First-principles data

Calculations on α-LiN₃ with r²SCAN+rVV10 yield a cell volume V (8 atoms) of 83.30 Å³.